First-principles data

baddeleyite-type NbON (space group P21/c), (001) surface, ending in N over O, from the bulk band edges by HSE06 hybrid DFT -> surface electron affinity 4.92 eV
Sr₃Fe₂O₅Cl₂ (space group #139), (001) surface, Cl-terminated, with Sr beneath, from the bulk band edges by HSE06 hybrid DFT -> surface electron affinity 2.99 eV
SnIrS (space group #14), (010) surface, Sn-terminated, with S beneath, from the bulk band edges by r2SCAN meta-GGA -> surface electron affinity 4.55 eV